First-principles data

At the revTPSS level, FeGe2 (space group I4/mcm) shows a cell volume V (12 atoms) of 164.4 Å³ and a volume per atom of 13.70 Å³.
At the PBEsol level, Sc5AlN6 (space group P2/m) shows a cell volume V (Z = 1) of 129.0 Å³.
According to PET-OMat-S (machine-learned potential), GaAlS3 (space group Cc) has a cell volume V of 453.4 Å³ and a number of atoms in the cell of 20.
According to PBEsol, InAl2BP4 (space group P3m1) has a cell volume V (8 atoms) of 154.9 Å³.
At the PBEsol level, ScAlN2 (space group P3m1) shows a cell volume V of 98.14 Å³ and a number of formula units Z of 2.
At the PBE level, TaNb2CN2 (space group Imm2) shows a cell volume V (12 atoms) of 132.6 Å³.
At the r²SCAN level, SnSi3C2Ge2 (space group Fmm2) shows a cell volume V of 524.8 Å³ and a number of atoms in the cell of 32.
According to r²SCAN, Ni7PdSi8 (space group P-1) has a cell volume V of 393.3 Å³ and a number of atoms in the cell of 32.
According to r²SCAN, Al3F11 (space group P21/c) has a cell volume V of 304.1 Å³, a number of atoms in the cell of 28 and a volume per atom of 10.86 Å³.
At the r²SCAN level, ScZn2Ga (space group P3m1) shows a cell volume V of 1213 Å³ and a number of formula units Z of 18.
At the PBEsol level, Nb3Si5C8 (space group P3m1) shows a cell volume V of 187.7 Å³ and a number of atoms in the cell of 16.
At the r²SCAN level, Ba2Sb3AsBi2 (space group P1) shows a cell volume V of 290.0 Å³, a number of formula units Z of 1 and a volume per atom of 36.25 Å³.